First-principles data

monoclinic BaV10O17 (C2/c, no. 15); HSE06; maximum absolute local magnetic moment on V (atomic-sphere integration) 1.49 μB
monoclinic Ba2In2O5 (C2/m, no. 12); SevenNet-l3i5 (machine-learned potential); bulk elastic modulus 67 GPa
rhombohedral Rb5K3H8 (R-3m, no. 166); r2SCAN+rVV10; calculated VBM–CBM gap 3.3 eV
cubic TaH2 (Fm-3m, no. 225); r2SCAN; cell volume per atom 8 Å³/atom
Ba4SrAl6 (P-6m2); r2SCAN; Ba 5p electron count per atom (filled states) 6.0; occupied Ba 5p band centre relative to EF -14.08 eV; Al 3p electron count per atom (filled states) 2.7; occupied Al 3p band centre relative to EF -1.80 eV
tetragonal SrLa5In4 (P4/mmm, no. 123); r2SCAN; magnetic moment on the strontium atom 0.14 μB
tetragonal Y2RuSn (P4/mmm, no. 123); r2SCAN; Sn 5p electron count per atom (filled states) 2.8; occupied Sn 5p band centre relative to EF -2.39 eV
orthorhombic CaNH (Pnma, no. 62); r2SCAN; distance between the nearest nitrogen and hydrogen atoms 1.03 Å; distance between the nearest calcium and nitrogen atoms 2.30 Å
cubic MgMoRu2 (Fm-3m, no. 225); r2SCAN; shear modulus 110 GPa; elastic modulus 284 GPa; Poisson's coefficient ν 0.29; density ρ 9.24 g/cm^3; bulk modulus (K) 229 GPa; universal anisotropy index A^U 0.02
Sr3Al2As4 (C2/c); r2SCAN+rVV10 shifted to the HSE06 gap; refractive index (589 nm, 41° from c) 3.14; 589 nm refractive index along an indicatrix axis inclined at 41° to a 3.28; refractive index along the b axis at 589 nm 3.37
tetragonal CaPdAuGe2 (I-4m2, no. 119); r2SCAN; CIELAB lightness L* 73; CIELAB a* 5; CIE 1976 b* coordinate 3; chroma (C*ab) 6
β-Si3N4 (P6_3/m, no. 176), O_N–O_N; HSE06 (remark: the host may rearrange around O_N–O_N(-2)); (0/2-) defect level above the top of the valence band 4.27 eV; (0/2-) defect level below the bottom of the conduction band 1.50 eV
hexagonal HfZrCSe (P6_3mc, no. 186); r2SCAN; E_form -1.4 eV atom⁻¹
single-layer PtS2 contacted by Rh(100); r2SCAN+rVV10 (remark: the sheet didn't stay whole); unrelaxed work of adhesion 2.21 J/m²; interfacial spacing 2.00 Å; contact work function 5.20 eV; sheet-induced vacuum level shift 0.217 eV
tetragonal Rb2AuNpO6 (I4/mmm, no. 139); r2SCAN shifted to the HSE06 gap + spin-orbit coupling; ordinary-ray index of refraction at a wavelength of 589 nm 3.16; refractive index along the c axis at 589 nm 2.01
monoclinic GaTe (C2/m, no. 12); r2SCAN+rVV10; Te 5p-band center vs. VBM (occupied states) -3.04 eV
hexagonal Y3CuGeS7 (P6_3, no. 173), for T = 600 K; r2SCAN; heat-carrier mean free path (median) 21 nm; median group speed of heat-conducting phonon modes 2.8 km/s; median lifetime of the phonons responsible for heat conduction 5.7 ps
tetragonal GeSi3 (P-4m2, no. 115), In_Ge; r2SCAN with HSE06 band edges; no. of unpaired e⁻ (charge 0) 1; no. of unpaired e⁻ (charge -1) 0.00
triclinic Tl2FeF6 (P-1, no. 2); r2SCAN+U; average net Bader charge per Tl atom 1.17 e; average net Bader charge per Fe atom 2.12 e; average net Bader charge per F atom -0.74 e
ScAlO3 perovskite (Pnma, no. 62), Si_Al; r2SCAN with HSE06 band edges (remark: further charges may be stable); (+/0) defect level above the top of the valence band 5.73 eV; (+/0) defect level below the bottom of the conduction band 0.84 eV
LaYGa6 (P-6m2); r2SCAN; worst-axis resistivity scaling figure of merit ρ0 × λ 36.1 ×10⁻¹⁶ Ω m²
orthorhombic Ba2SiAsP (Pmmn, no. 59); r2SCAN+rVV10; worst-axis resistivity scaling figure of merit ρ0 × λ 508 ×10⁻¹⁶ Ω m²
beta-BeO, +2% [110] uniaxial strain, lateral dimensions fixed; HSE06 (remark: without LO-TO splitting); highest phonon wavenumber at q = 0 (without LO–TO splitting) 989 cm-1; vs experimental value: unstrained BeO (bromellite, P63mc): highest zone-centre phonon 1097 cm⁻¹ (Raman)
tetragonal NbPd9Al2 (P4/mmm, no. 123); r2SCAN; cell volume per atom 15 Å³/atom